| Crystal | Space group | Method | Result |
|---|---|---|---|
| PaHICl | R3m, #160 | r2SCAN+rVV10 | density of states at the Fermi level with spin-orbit coupling 0.05 per eV per atom |
| Zr₁₀VBi₅ | I422, #97 | r2SCAN | density of states at the Fermi level with spin-orbit coupling 0.59 per eV per atom |
| Zr₄FeIr | I422, #97 | r2SCAN | density of states at the Fermi level with spin-orbit coupling 0.76 per eV per atom; cohesive energy with SOC 5.92 eV/atom |
| Sr2Mn3Bi2O2 | I4/mmm | r2SCAN | density of states at the Fermi level with spin-orbit coupling 0.18 per eV per atom |